Calculated properties

When V5GaAl2 (space group I4/mmm) is calculated with r2SCAN, the intraband plasma frequency is 3.22 eV, the root-mean-square Fermi velocity is 2.53 ×10⁵ m/s, the resistivity–mean free path product (ρλ) is 13.2 ×10⁻¹⁶ Ω m², the minimum unscreened plasma frequency is 3.14 eV, the highest plasma frequency ωp in any direction is 3.26 eV and the product of resistivity and electron mean free path along the most favourable axis is 12.5 ×10⁻¹⁶ Ω m². When Ti4ZnAlC2 (space group P-6m2) is calculated with r2SCAN, the intraband plasma frequency is 3.93 eV, the root-mean-square Fermi velocity is 4.12 ×10⁵ m/s, the resistivity–mean free path product (ρλ) is 14.1 ×10⁻¹⁶ Ω m², the minimum unscreened plasma frequency is 1.79 eV, the highest plasma frequency ωp in any direction is 4.64 eV and the product of resistivity and electron mean free path along the most favourable axis is 10.4 ×10⁻¹⁶ Ω m². When La2Nb3Si4 (space group P21/c) is calculated with r2SCAN, the intraband plasma frequency is 2.12 eV, the root-mean-square Fermi velocity is 2.46 ×10⁵ m/s, the resistivity–mean free path product (ρλ) is 29.0 ×10⁻¹⁶ Ω m², the minimum unscreened plasma frequency is 1.74 eV, the highest plasma frequency ωp in any direction is 2.36 eV and the product of resistivity and electron mean free path along the most favourable axis is 24.7 ×10⁻¹⁶ Ω m². When WPd6Zn (space group P4/mmm) is calculated with r2SCAN, the intraband plasma frequency is 2.51 eV, the root-mean-square Fermi velocity is 3.15 ×10⁵ m/s, the resistivity–mean free path product (ρλ) is 28.6 ×10⁻¹⁶ Ω m², the minimum unscreened plasma frequency is 1.86 eV, the highest plasma frequency ωp in any direction is 2.78 eV and the product of resistivity and electron mean free path along the most favourable axis is 23.5 ×10⁻¹⁶ Ω m². We ran r2SCAN on ScPd8Ga2 (space group C2/m) and found that its intraband plasma frequency is 4.06 eV, its root-mean-square Fermi velocity is 4.99 ×10⁵ m/s, its resistivity–mean free path product (ρλ) is 16.3 ×10⁻¹⁶ Ω m², its minimum unscreened plasma frequency is 3.57 eV, its highest plasma frequency ωp in any direction is 4.40 eV and its product of resistivity and electron mean free path along the most favourable axis is 14.8 ×10⁻¹⁶ Ω m². When YMgPdGa (space group F-43m) is calculated with r2SCAN, the intraband plasma frequency is 5.67 eV, the root-mean-square Fermi velocity is 6.84 ×10⁵ m/s and the resistivity–mean free path product (ρλ) is 11.5 ×10⁻¹⁶ Ω m². When Ca3La3Sn4 (space group Amm2) is calculated with r2SCAN, the intraband plasma frequency is 1.28 eV, the root-mean-square Fermi velocity is 2.45 ×10⁵ m/s, the resistivity–mean free path product (ρλ) is 78.9 ×10⁻¹⁶ Ω m², the minimum unscreened plasma frequency is 1.17 eV, the highest plasma frequency ωp in any direction is 1.36 eV and the product of resistivity and electron mean free path along the most favourable axis is 70.9 ×10⁻¹⁶ Ω m². When Sn3Se4 (space group C2/m) is calculated with r2SCAN+rVV10, the intraband plasma frequency is 2.91 eV, the root-mean-square Fermi velocity is 4.98 ×10⁵ m/s, the resistivity–mean free path product (ρλ) is 30.7 ×10⁻¹⁶ Ω m², the minimum unscreened plasma frequency is 2.51 eV, the highest plasma frequency ωp in any direction is 3.30 eV and the product of resistivity and electron mean free path along the most favourable axis is 25.8 ×10⁻¹⁶ Ω m².